PET-MAD-S 1.6 (machine-learned potential) gives MgLuScB6 (space group P-6m2) a volume of the unit cell (9 atoms) of 92.27 Å³.